First-principles data

At the PET-OMat-S (machine-learned potential) level, NiPtAg2O4 (space group P2/m) (+3% uniaxial strain along [010], other dimensions held) (remark: without LO-TO splitting) shows a top zone-centre optical mode of 594 cm-1.

At the HSE level, intermetallic La₂Rh (space group Pnnm) shows a density of states within about 0.4 eV of the Fermi energy of 0.780 states/eV per atom, a Hill-averaged shear modulus GH of 15.92 GPa, a Hill-averaged Young's modulus of 41.83 GPa, a max. Γ phonon freq. (computed cell) of 151.1 cm-1, a ν (Hill average) of 0.314 and a longitudinal wave velocity of the polycrystalline aggregate of 3.038 km s⁻¹.

According to MACE-MPA-0 (machine-learned potential), the (001) face of MgIr₂O₆ (magnesium iridium oxide) (space group P4₂/mnm) (t_film = 18.5 Å) has an E_surf of 1.66 J m⁻².

At the revPBE+D3 level, haydeeite (Cu₃MgO₆H₆Cl₂) shows a longitudinal sound velocity of 4.95 km s⁻¹, a transverse speed of sound of 2.84 km s⁻¹ and a TD of 422 K.

At the r2SCAN+U level, CoMnAlO4 (space group P4122) shows a fully spin-polarised energy range at the top of the valence band of 1.42 eV and an onset of opposite-spin states above the bottom of the conduction band of 2.06 eV.

According to r2SCAN + spin-orbit coupling, intermetallic CrFe₂Rh₂ (space group C2/c) has a magnetic anisotropy constant K of 0.59 MJ/m³, a magnetocrystalline anisotropy (MCA) of 0.081 meV per magnetic atom, a magnetic hardness parameter κ of 1.29, an upper limit of the energy product of 89 kJ/m³ and a spin magnetization of 0.67 T.

According to rVV10, HfMo₂O₈ (hafnium molybdate) (space group P3̄m1) (biaxially strained by -2.4% in the (0001) plane) has a lowest zone-center optical phonon frequency (negative if imaginary) of -38.75 cm-1.

At the r²SCAN level, intermetallic BaPd₃Au₉ (space group C2/m) shows an average interband ε₂ between 800 and 2500 nm of 35.

At the r²SCAN level, Li2GdIO6 (space group R-3) shows a heat of formation of -1.88 eV per atom.

According to r2SCAN+U, In₂CrF₆ (indium chromium fluoride) (space group P1̄) has a bulk modulus B0 of 50 GPa.

At the Meep, on r2SCAN level, Zr₄InN₂ (zirconium indium nitride) (space group P6₃/mmc) shows an extinction ratio of the wire-grid polarizer at 365 nm of 24.3 dB and an optical transmittance of the wire grid at a wavelength of 365 nm of 65 %.

According to HSE06 + spin-orbit coupling, conduction electrons in cubic rubidium hexaiodostannate(IV) has a thermopower at 600 K for a doping level of 1e+18 cm⁻³ of -402 uV/K, a thermopower at 600 K for a doping level of 1e+19 cm⁻³ of -223 uV/K and a thermopower at 600 K for a doping level of 1e+20 cm⁻³ of -79 uV/K.